DFT results

1. H4SnN2F2 in C2/m: r2SCAN+D3(BJ) volume of the conventional unit cell (18 atoms) 166.6 Å³, volume per atom 9.254 Å³
2. fcc Ir in Fm-3m: rSCAN unit cell volume (4 atoms) 57.27 Å³
3. Mn5B6 (manganese boride) in Cmmm: r²SCAN volume of the unit cell (Z = 2) 180.8 Å³
4. intermetallic CaMg6Sc in P-6m2: PET-OMat-S (machine-learned potential) volume of the conventional unit cell 196.9 Å³, number of formula units Z 1